Computed values

r²SCAN gives HfPdF6 in R-3 a hole mass (in the ab plane) of 15 m_e and a hole mass (along c) of 15 m_e.

r²SCAN+rVV10 gives CsK5I6 in C2/m a hole mass (along [101]) of 2.2 m_e, a hole mass (along b) of 2.6 m_e and a hole mass (along [10−1]) of 2.8 m_e.

r²SCAN+rVV10 predicts that As2Se3 (diarsenic triselenide) in R-3m has a hole mass (in the ab plane) of 0.37 m_e and a hole mass (along c) of 0.34 m_e.

r²SCAN predicts that Ga3LaBaO7 in Cmm2 has a hole mass (along a) of 6.6 m_e, a hole mass (along b) of 9.5 m_e and a hole mass (along c) of 12 m_e.

r²SCAN+U gives IrNiSbO6 in P42nm a hole mass (in the ab plane) of 6.9 m_e and a hole mass (along c) of 6.4 m_e.

r²SCAN gives PtF4 (platinum(IV) fluoride) in Fdd2 a hole mass (along b) of 9.5 m_e, a hole mass (along a) of 13 m_e and a hole mass (along c) of 15 m_e.

r²SCAN+rVV10 predicts that SnSO4 (tin(II) sulfate) in P-1 has a hole mass (at 17° from the normal to the ab plane) of 0.70 m_e, a hole mass (at 19° from [110]) of 1.6 m_e and a hole mass (at 24° from [1−10]) of 1.9 m_e.

r²SCAN+rVV10 gives NbTl2Cl6 in I4/mmm a hole mass (in the ab plane) of 1.7 m_e.

r²SCAN+rVV10 predicts that ZrMnBa2Se5 in Cmc21 has a hole mass (along c) of 2.4 m_e, a hole mass (along b) of 3.3 m_e and a hole mass (along a) of 13 m_e.

r²SCAN gives ordered Ge0.4375Si0.5625 in P1 a hole mass (at 23° from [1−11]) of 0.26 m_e, a hole mass (at 6° from [011]) of 0.29 m_e and a hole mass (at 9° from the normal to the bc plane) of 0.34 m_e.

r²SCAN+rVV10 predicts that C14H18N2O in P-1 has a hole mass (along a) of 1.6 m_e and a hole mass (at 6° from the normal to the ac plane) of 42 m_e.

r²SCAN+rVV10 gives AuCsSe2 in Cmcm a hole mass (along c) of 0.65 m_e, a hole mass (along a) of 2.3 m_e and a hole mass (along b) of 3.6 m_e.